| Compound | Symmetry | Case | Method | Remark | Result |
|---|---|---|---|---|---|
| Au8Sn | #139 | in the unit cell of Pt8Sn | HSE03 | doubtful | electronic DOS in a window of about ±0.2 eV centered on the Fermi energy 0.218 states/eV per atom |
| Nb3Co2Al3 | P-62m | - | optB88-vdW | - | electronic DOS in a window of about ±0.2 eV centered on the Fermi energy 0.683 states/eV per atom; spin polarization near the Fermi level -1.73 %; maximum site-projected spin moment 0.638 μ_B |
| Nb2Pt3 | #139 | - | AM05 | - | electronic DOS in a window of about ±0.2 eV centered on the Fermi energy 0.979 states/eV per atom |
| Pu4As3P | #221 | - | rev-vdW-DF2 | - | electronic DOS in a window of about ±0.2 eV centered on the Fermi energy 3.367 states/eV per atom; spin polarization near the Fermi level 96.99 %; maximum site-projected spin moment 4.925 μ_B |